First-principles data

1. Y3SbO3 (space group C2/m): r2SCAN electronic permittivity 7.86, ionic permittivity 16.6, refractive index 2.80, birefringence 0.738, reflectance below the gap 0.225, electronic polarisability 21.5 Å³ per formula unit
2. CrMnLaCaO6 (space group Pc): HSE06 electronic permittivity 5.50, refractive index 2.34, birefringence 0.008, reflectance below the gap 0.162, electronic polarisability 15.9 Å³ per formula unit
3. CdCu2GeSe2S2 (space group Fmm2): HSE06 electronic permittivity 7.49, refractive index 2.74, birefringence 0.115, reflectance below the gap 0.216, electronic polarisability 27.9 Å³ per formula unit
4. HfBaGeO5 (space group C2/c): r2SCAN electronic permittivity 3.61, ionic permittivity 13.1, refractive index 1.90, birefringence 0.063, reflectance below the gap 0.096, electronic polarisability 13.2 Å³ per formula unit
5. BaGeSiS4 (space group P2_1/m): r²SCAN and r²SCAN+rVV10 electronic permittivity 5.02, ionic permittivity 5.05, refractive index 2.24, birefringence 0.207, reflectance below the gap 0.147, electronic polarisability 24.3 Å³ per formula unit
6. Pb5S2I6 (space group C2/m): r²SCAN and r²SCAN+rVV10 electronic permittivity 6.99, ionic permittivity 16.9, refractive index 2.64, birefringence 0.195, reflectance below the gap 0.204, electronic polarisability 73.9 Å³ per formula unit
7. Hg3GeO4 (space group P1): r2SCAN electronic permittivity 4.90, lowest optical vibration at Γ 44 cm⁻¹, highest vibration at Γ, with the longitudinal shift 799 cm⁻¹
8. C8H11NO7 (space group P-1): r²SCAN and r²SCAN+rVV10 electronic permittivity 2.82, ionic permittivity 2.99, refractive index 1.68, birefringence 0.365, reflectance below the gap 0.064, electronic polarisability 19.9 Å³ per formula unit
9. SiS2-type BeCl2: HSE06 electronic permittivity 2.59, refractive index 1.61, birefringence 0.091, reflectance below the gap 0.054, electronic polarisability 5.37 Å³ per formula unit; vs experiment: BeCl2 (phase not stated): refractive index = 1.719 (293 K)
10. Zn3Rb2S4 (space group Ibam): r2SCAN electronic permittivity 4.20, ionic permittivity 4.93, refractive index 2.05, birefringence 0.172, reflectance below the gap 0.119, electronic polarisability 26.6 Å³ per formula unit
11. InNiAgF6 (space group P-31c): HSE06 electronic permittivity 2.31, refractive index 1.52, birefringence 0.047, reflectance below the gap 0.043, electronic polarisability 9.46 Å³ per formula unit
12. Be2CdSe3 (space group Fdd2): HSE06 electronic permittivity 5.84, refractive index 2.42, birefringence 0.047, reflectance below the gap 0.172, electronic polarisability 18.1 Å³ per formula unit
13. Mg(IO3)2 (space group P21): r2SCAN electronic permittivity 3.45, ionic permittivity 3.31, refractive index 1.86, birefringence 0.108, reflectance below the gap 0.090, electronic polarisability 14.4 Å³ per formula unit
14. scheelite-type MoEuO4: PBEsol+U electronic permittivity 4.19, ionic permittivity 6.52, refractive index 2.05, birefringence 0.011, reflectance below the gap 0.118, electronic polarisability 10.6 Å³ per formula unit
15. SrCrF5 (space group C2/c): HSE06 electronic permittivity 2.12, refractive index 1.46, birefringence 0.023, reflectance below the gap 0.034, electronic polarisability 7.11 Å³ per formula unit
16. ZnRbPO4 (space group P2_1): HSE06 electronic permittivity 2.46, refractive index 1.57, birefringence 0.017, reflectance below the gap 0.049, electronic polarisability 8.35 Å³ per formula unit